First-principles data

formula	symmetry	system	functional	result
orthorhombic tin monoxide	Pmn21	In atom occupying a Sn lattice site (In_Sn)	r²SCAN+rVV10, against HSE06's band edges	defect's deepest level, from the nearer band edge 0.93 eV; dopant acceptor level above the valence-band top 0.93 eV
orthorhombic perovskite barium titanate	-	Co in an interstitial position (Co_i)	r²SCAN, against HSE06's band edges	defect's deepest level, from the nearer band edge 1.75 eV